Simulation summary

With r2SCAN with HSE06 band edges, we obtain for HfO2 with a crystalline Ta3Mo metal gate, with 4.5 interfacial O atoms per nm² (remark: a learned potential made the glass; doubtful) a p-type Schottky barrier height of 3.981 eV. Calculations on tetragonal Li2SrSnS4 (I-42m, No. 121) with r2SCAN yield a Sr NQCC (absolute value) of 2.13 MHz, a highest pure quadrupole resonance frequency of strontium of 0.355 MHz, an EFG Vzz (Sn) of 0.54 ×10²¹ V/m², a ηQ(Sn) of 0.00, an EFG Vzz (S) of 13.0 ×10²¹ V/m² and a ηQ(S) of 0.12. With r2SCAN, we obtain for Sc2Ti2O7 (C2/m) (at 600 K) an ω at 50% κph accumulation (100 nm grains) of 87 cm⁻¹ and an ω at 90% κph accumulation (100 nm grains) of 436 cm⁻¹. Calculations on WGeAs (C2/m) with r2SCAN yield a DOS at the Fermi level (SOC included) of 0.11 per eV per atom. Calculations on cubic Sr2BiFeO6 (Fm-3m, No. 225) with r2SCAN+U yield a Bi 6s orbital occupancy per atom of 0.9, a centroid of the occupied Bi 6s PDOS (E_VBM = 0) of -9.78 eV, a Bi 6p orbital occupancy per atom of 1.1, a centroid of the occupied Bi 6p PDOS (E_VBM = 0) of -5.01 eV, a Fe 3d orbital occupancy per atom of 5.6 and a centroid of the occupied Fe 3d PDOS (E_VBM = 0) of -6.12 eV. Calculations on ScNi4Pt (Cmmm) with r2SCAN yield a calculated density of 9.796 g cm⁻³, an average nearest-neighbor distance of 2.443 angstrom, an a-axis length of 4.652 angstrom, a unit-cell edge length b of 8.721 angstrom, a lattice constant c of 3.968 angstrom and a mean interatomic distance between nickel and its 6 nearest neighbouring atoms of 2.395 angstrom. With r2SCAN, we obtain for tetragonal Mo13Sb2 (I4/mmm, No. 139) a formation energy from the elements of 0.03 eV/atom. With PET-MAD-S 1.6 (machine-learned potential), we obtain for rhombohedral Cs2Rb2CdP2 (R-3m, No. 166) a wavenumber of the lowest-lying optical phonon at the Brillouin zone centre (negative if imaginary) of 32.08 cm⁻¹, an average lattice thermal conductivity at 300 K of 0.635 W m-1 K-1, a lattice thermal conductivity perpendicular to the c axis at 300 K of 0.689 W m-1 K-1, a c-axis lattice thermal conductivity at 300 K of 0.527 W m-1 K-1 and an orientation-averaged phonon thermal conductivity at 300 K for isotopically pure material of 0.636 W m-1 K-1. Calculations on orthorhombic perovskite SrRhO3 with r2SCAN yield a density of states at the Fermi level of 0.41 per eV per atom. Calculations on Pd substituting for Cu in SrPt2CuGa (I-4m2) (1 in 5) with r2SCAN yield a substitution energy of 0.01 eV. Calculations on a Te dopant on a Sb site (TeSb) (next to 5 In and 1 Sb) in monoclinic In3AsSb2 (C2/m, No. 12) (1-in-8 replacement) with r2SCAN yield an a-axis length of 6.125 angstrom, a unit-cell edge length b of 5.995 angstrom, a lattice constant c of 17.82 angstrom, a doped-site bond distance d_avg, averaged over the 6 nearest neighbours of 3.089 angstrom and a relative change in volume per atom of 0.227 %. With r2SCAN, we obtain for rhombohedral SrGa2Sb2O7 (R32, No. 155) a calculated minimum direct band gap with spin-orbit coupling of 3.78 eV. Calculations on Ge2N2O (I4/mmm) with SevenNet-l3i5 (machine-learned potential) yield a wavenumber of the lowest-lying optical phonon at the Brillouin zone centre (negative if imaginary) of 87.89 cm⁻¹. Calculations on monoclinic Cs3Ho2YS6 (C2/m, No. 12) with HSE06 (remark: 4f levels left out) yield a calculated bandgap of 3.02 eV. Calculations on SNAS (Sr3Al3NbSi2O14) with GW (G0W0 from r2SCAN) yield a calculated minimum vertical gap between the valence and conduction bands of 6.68 eV, a quasiparticle weight at the valence band maximum of 0.77, a spectral weight of the quasiparticle peak at the CBM of 0.80, a calculated Eg^SOC of 6.65 eV and a calculated minimum direct band gap with spin-orbit coupling of 6.67 eV. With PET-OMAD-S (machine-learned potential), we obtain for rhombohedral MoIr (R-3m, No. 166) a total-energy difference E − E_Pmma of 214.1 meV atom⁻¹. Calculations on orthorhombic YAgAu (Cmcm, No. 63) with r2SCAN yield an atomic volume of 21.0 Å³ per atom. Calculations on layered LiNbO2(0001) grown on tetragonal Zr3GeO8(101) with r2SCAN+rVV10 with HSE06 band edges yield a valence band offset (LiNbO2 relative to Zr3GeO8) of 3.50 eV and a conduction band offset (LiNbO2 relative to Zr3GeO8) of 0.14 eV. With GFN1-xTB (tight binding), we obtain for orthorhombic Al7GaP2As6 (Pmm2, No. 25) a Hill-averaged shear modulus GH of 30.94 GPa, an E_VRH of 80.32 GPa, a Poisson's ratio (Hill) of 0.298, a theoretical Vickers hardness (Hv, empirical model) of 4.673 GPa, an isotropic aggregate VP of 5.412 km s⁻¹ and a vt (polycrystal) of 2.904 km s⁻¹. Calculations on a vanadium dopant on a Zn site in orthorhombic CdZn4Te4Se (Imm2, No. 44) (4d position, fractional coordinates 0, 0.4, 0.03, optimal growth conditions for forming this defect) with r2SCAN+rVV10 with HSE06 band edges yield a midgap formation energy of 1.31 eV. Calculations on tetragonal Hf2ZrPd4Sb4 (I-42m, No. 121) with HSE06 + SOC yield a σaa/τ at zero doping and T = 600 K of 0.00086 ×10¹⁸ per Ω m s, a σaa/τ at zero doping and T = 900 K of 0.040 ×10¹⁸ per Ω m s, a relaxation-time-normalized electrical conductivity of the undoped crystal parallel to the c axis at 600 K of 0.00091 ×10¹⁸ per Ω m s and a relaxation-time-normalized electrical conductivity of the undoped crystal parallel to the c axis at 900 K of 0.042 ×10¹⁸ per Ω m s. With SevenNet-0 (machine-learned potential), we obtain for trigonal TaTi4CN4 (P3m1, No. 156) an incompressibility of 295 GPa. Calculations on the Hf–N complex (HfLa–NO) in hexagonal lanthanum sesquioxide with r2SCAN (remark: Hf_La–N_O(+5) may not be converged; N_O(+4) may not be converged) yield an association energy ((Hf_La-N_O)⁺⁵ from Hf_La⁺¹ + N_O⁺⁴, positive means attraction) of 0.47 eV. Calculations on orthorhombic Sc3NiCu2 (Cmmm, No. 65) (at p = 8 GPa) with PBEsol yield a wavenumber of the lowest-lying optical phonon at the Brillouin zone centre (negative if imaginary) of 45.95 cm⁻¹.